DFT results

Mn2CoSn (Imm2) by r2SCAN -> maximum phonon wavenumber 266 cm⁻¹, average phonon frequency 161 cm⁻¹, Debye characteristic temperature from the first moment of the phonon spectrum 308 K, largest phonon band gap 0 cm⁻¹, vibrational energy at 0 K 29.9 meV/atom, specific heat at constant volume at 298 K 0.329 J/(g K)
NaSrAs (P-62m, no. 189) by r2SCAN+rVV10 -> maximum phonon wavenumber 225 cm⁻¹, zone-center wavenumber ν$_{LO}$ of the highest longitudinal mode 221 cm⁻¹, average phonon frequency 134 cm⁻¹, Debye characteristic temperature from the first moment of the phonon spectrum 258 K, largest phonon band gap 0 cm⁻¹, vibrational energy at 0 K 25.0 meV/atom
Sr$_{2}$SnIrO$_{6}$ (P2$_{1}$/c, no. 14) by r2SCAN -> maximum phonon wavenumber 738 cm⁻¹, average phonon frequency 306 cm⁻¹, Debye characteristic temperature from the first moment of the phonon spectrum 588 K, largest phonon band gap 92 cm⁻¹, vibrational energy at 0 K 57.0 meV/atom, specific heat at constant volume at 298 K 0.348 J/(g K)
RbZn$_{2}$(HPO$_{4}$)(PO$_{4}$) (P-1, no. 2) by r2SCAN -> maximum phonon wavenumber 3094 cm⁻¹, zone-center wavenumber ν$_{LO}$ of the highest longitudinal mode 3094 cm⁻¹, average phonon frequency 526 cm⁻¹, Debye characteristic temperature from the first moment of the phonon spectrum 1009 K, largest phonon band gap 1696 cm⁻¹, vibrational energy at 0 K 97.8 meV/atom
Ba$_{2}$PtSe (R-3m, no. 166) by r2SCAN+rVV10 -> maximum phonon wavenumber 169 cm⁻¹, zone-center wavenumber ν$_{LO}$ of the highest longitudinal mode 166 cm⁻¹, average phonon frequency 83 cm⁻¹, Debye characteristic temperature from the first moment of the phonon spectrum 160 K, largest phonon band gap 0 cm⁻¹, vibrational energy at 0 K 15.5 meV/atom
2H-CuFeO$_{2}$ by r2SCAN+U -> maximum phonon wavenumber 728 cm⁻¹, average phonon frequency 328 cm⁻¹, Debye characteristic temperature from the first moment of the phonon spectrum 629 K, largest phonon band gap 65 cm⁻¹, vibrational energy at 0 K 60.9 meV/atom, specific heat at constant volume at 298 K 0.521 J/(g K)
ordered Hg$_{0.75}$Cd$_{0.25}$Te (Pmn2$_{1}$, no. 31) by r2SCAN+rVV10 (remark: may be too low, without LO-TO splitting) -> maximum phonon wavenumber 154 cm⁻¹
Zn$_{2}$SnGeP$_{4}$ (I-4, no. 82) by r2SCAN -> maximum phonon wavenumber 381 cm⁻¹, zone-center wavenumber ν$_{LO}$ of the highest longitudinal mode 381 cm⁻¹, average phonon frequency 232 cm⁻¹, Debye characteristic temperature from the first moment of the phonon spectrum 445 K, largest phonon band gap 75 cm⁻¹, vibrational energy at 0 K 43.2 meV/atom
Sr3InRhO6 (R-3c) by r2SCAN -> maximum phonon wavenumber 601 cm⁻¹, zone-center wavenumber ν$_{LO}$ of the highest longitudinal mode 601 cm⁻¹, average phonon frequency 291 cm⁻¹, Debye characteristic temperature from the first moment of the phonon spectrum 559 K, largest phonon band gap 0 cm⁻¹, vibrational energy at 0 K 54.2 meV/atom
SeO$_{2}$ (P2$_{1}$2$_{1}$2$_{1}$, no. 19) by r2SCAN+rVV10 -> maximum phonon wavenumber 975 cm⁻¹, zone-center wavenumber ν$_{LO}$ of the highest longitudinal mode 975 cm⁻¹, average phonon frequency 359 cm⁻¹, Debye characteristic temperature from the first moment of the phonon spectrum 689 K, largest phonon band gap 169 cm⁻¹, vibrational energy at 0 K 66.8 meV/atom
CaZn$_{2}$Ti$_{2}$O$_{7}$ (Imm2, no. 44) by r2SCAN -> maximum phonon wavenumber 846 cm⁻¹, zone-center wavenumber ν$_{LO}$ of the highest longitudinal mode 833 cm⁻¹, average phonon frequency 355 cm⁻¹, Debye characteristic temperature from the first moment of the phonon spectrum 681 K, largest phonon band gap 0 cm⁻¹, vibrational energy at 0 K 66.0 meV/atom
ZnIn2Te2S2 (P1) by r2SCAN+rVV10 -> maximum phonon wavenumber 327 cm⁻¹, zone-center wavenumber ν$_{LO}$ of the highest longitudinal mode 327 cm⁻¹, average phonon frequency 154 cm⁻¹, Debye characteristic temperature from the first moment of the phonon spectrum 295 K, largest phonon band gap 42 cm⁻¹, vibrational energy at 0 K 28.6 meV/atom
BaMgMnS$_{3}$ (Cmcm, no. 63) by r2SCAN -> maximum phonon wavenumber 369 cm⁻¹, zone-center wavenumber ν$_{LO}$ of the highest longitudinal mode 369 cm⁻¹, average phonon frequency 184 cm⁻¹, Debye characteristic temperature from the first moment of the phonon spectrum 353 K, largest phonon band gap 0 cm⁻¹, vibrational energy at 0 K 34.2 meV/atom
SrFe$_{2}$O$_{4}$ (P2$_{1}$/m, no. 11) by r2SCAN+U -> maximum phonon wavenumber 620 cm⁻¹, zone-center wavenumber ν$_{LO}$ of the highest longitudinal mode 589 cm⁻¹, average phonon frequency 325 cm⁻¹, Debye characteristic temperature from the first moment of the phonon spectrum 623 K, largest phonon band gap 0 cm⁻¹, vibrational energy at 0 K 60.4 meV/atom
LuCuS2 (Pnma) by r2SCAN -> maximum phonon wavenumber 372 cm⁻¹, zone-center wavenumber ν$_{LO}$ of the highest longitudinal mode 372 cm⁻¹, average phonon frequency 178 cm⁻¹, Debye characteristic temperature from the first moment of the phonon spectrum 341 K, largest phonon band gap 43 cm⁻¹, vibrational energy at 0 K 33.1 meV/atom
Sr$_{2}$BiGaSe$_{5}$ (Cmc2$_{1}$, no. 36) by r2SCAN+rVV10 -> maximum phonon wavenumber 284 cm⁻¹, zone-center wavenumber ν$_{LO}$ of the highest longitudinal mode 284 cm⁻¹, average phonon frequency 123 cm⁻¹, Debye characteristic temperature from the first moment of the phonon spectrum 236 K, largest phonon band gap 20 cm⁻¹, vibrational energy at 0 K 22.9 meV/atom
CaMnRuO$_{6}$ (P312, no. 149) by r2SCAN+U (remark: may be too low, without LO-TO splitting) -> maximum phonon wavenumber 706 cm⁻¹
BiAlO$_{3}$ (R-3, no. 148) by r2SCAN+rVV10 -> maximum phonon wavenumber 780 cm⁻¹, zone-center wavenumber ν$_{LO}$ of the highest longitudinal mode 780 cm⁻¹, average phonon frequency 393 cm⁻¹, Debye characteristic temperature from the first moment of the phonon spectrum 753 K, largest phonon band gap 0 cm⁻¹, vibrational energy at 0 K 73.0 meV/atom
MgGaF6 (Fm-3m) by r2SCAN (remark: may be too low, without LO-TO splitting) -> maximum phonon wavenumber 612 cm⁻¹
delafossite CuCoO$_{2}$ by r2SCAN+U -> maximum phonon wavenumber 766 cm⁻¹, zone-center wavenumber ν$_{LO}$ of the highest longitudinal mode 766 cm⁻¹, average phonon frequency 416 cm⁻¹, Debye characteristic temperature from the first moment of the phonon spectrum 797 K, largest phonon band gap 41 cm⁻¹, vibrational energy at 0 K 77.3 meV/atom
MnCrV$_{4}$O$_{12}$ (P1, no. 1) by r2SCAN+U (remark: may be too low, without LO-TO splitting) -> maximum phonon wavenumber 965 cm⁻¹
KTl2UI6 (R3) by r2SCAN+U -> maximum phonon wavenumber 131 cm⁻¹, zone-center wavenumber ν$_{LO}$ of the highest longitudinal mode 131 cm⁻¹, average phonon frequency 60 cm⁻¹, Debye characteristic temperature from the first moment of the phonon spectrum 114 K, largest phonon band gap 11 cm⁻¹, vibrational energy at 0 K 11.1 meV/atom
TaZn$_{2}$ (P6$_{3}$/mmc, no. 194) by r2SCAN -> maximum phonon wavenumber 323 cm⁻¹, average phonon frequency 164 cm⁻¹, Debye characteristic temperature from the first moment of the phonon spectrum 315 K, largest phonon band gap 0 cm⁻¹, vibrational energy at 0 K 30.6 meV/atom, specific heat at constant volume at 298 K 0.227 J/(g K)
C$_{4}$H$_{6}$Mn$_{2}$O$_{6}$ (P2$_{1}$/c, no. 14) by r2SCAN+U+rVV10 -> maximum phonon wavenumber 3796 cm⁻¹, zone-center wavenumber ν$_{LO}$ of the highest longitudinal mode 3796 cm⁻¹, average phonon frequency 918 cm⁻¹, Debye characteristic temperature from the first moment of the phonon spectrum 1761 K, largest phonon band gap 1378 cm⁻¹, vibrational energy at 0 K 170.8 meV/atom